{"compound": "triclinic C4H2ClF6N3O", "space_group": "P-1", "method": "HSE06", "calculated smallest direct band-gap energy Eg,dir [eV]": 4.46, "calculated electronic band gap Eg with SOC included [eV]": 4.46}
{"compound": "CuNpO4", "space_group": "P21/c", "method": "HSE06", "calculated smallest direct band-gap energy Eg,dir [eV]": 3.00}
{"compound": "KLi2ScCl6", "space_group": "R3", "method": "HSE06", "calculated smallest direct band-gap energy Eg,dir [eV]": 5.67, "calculated electronic band gap Eg with SOC included [eV]": 5.65}
{"compound": "rhombohedral NaB6C6N12H30I", "space_group": "R-3", "method": "HSE06", "calculated smallest direct band-gap energy Eg,dir [eV]": 5.35, "calculated electronic band gap Eg with SOC included [eV]": 5.14, "calculated Eg^dir (with SOC) [eV]": 5.14}
{"compound": "rhombohedral InF3", "space_group": "R-3c", "system": "r2SCAN-optimized structure", "method": "PBE0", "calculated smallest direct band-gap energy Eg,dir [eV]": 7.23, "measured": "band gap = 8.2 eV"}
{"compound": "orthorhombic Cs2LiNbSe4", "space_group": "Fddd", "method": "HSE06", "calculated smallest direct band-gap energy Eg,dir [eV]": 2.69, "calculated electronic band gap Eg with SOC included [eV]": 2.68}
{"compound": "Sr2LuNbO6 double perovskite", "method": "HSE06", "calculated smallest direct band-gap energy Eg,dir [eV]": 4.88}
{"compound": "monoclinic Mg2SnS4", "space_group": "P2/m", "method": "HSE06", "calculated smallest direct band-gap energy Eg,dir [eV]": 1.68, "measured": "Mg2SnS4 (orthorhombic, Pnma): band gap = 2.05 eV (approximate)"}
{"compound": "monoclinic BiCdSe2Cl", "space_group": "C2/m", "method": "r²SCAN+rVV10", "calculated smallest direct band-gap energy Eg,dir [eV]": 1.62, "calculated electronic band gap Eg with SOC included [eV]": 1.27}
{"compound": "trigonal MgInIO6", "space_group": "P-31c", "method": "HSE06", "calculated smallest direct band-gap energy Eg,dir [eV]": 3.78, "calculated electronic band gap Eg with SOC included [eV]": 3.74, "calculated Eg^dir (with SOC) [eV]": 3.79}
{"compound": "rhombohedral TlGdTe2", "space_group": "R-3m", "method": "HSE06", "calculated smallest direct band-gap energy Eg,dir [eV]": 0.99, "calculated electronic band gap Eg with SOC included [eV]": 0.88}
{"compound": "trigonal KSrScBr6", "space_group": "P-31c", "method": "HSE06", "calculated smallest direct band-gap energy Eg,dir [eV]": 4.79, "calculated electronic band gap Eg with SOC included [eV]": 4.66}
{"compound": "monoclinic Ag2PdPt3S8", "space_group": "P2/m", "method": "HSE06", "calculated smallest direct band-gap energy Eg,dir [eV]": 1.54, "calculated electronic band gap Eg with SOC included [eV]": 1.09}
{"compound": "NaLiGa2Si4O12", "space_group": "C2", "method": "r2SCAN", "calculated smallest direct band-gap energy Eg,dir [eV]": 5.49}
{"compound": "monoclinic FeInAlF6", "space_group": "C2", "method": "HSE06", "calculated smallest direct band-gap energy Eg,dir [eV]": 3.98}
{"compound": "triclinic KNp2Cl8", "space_group": "P-1", "method": "HSE06", "calculated smallest direct band-gap energy Eg,dir [eV]": 0.50}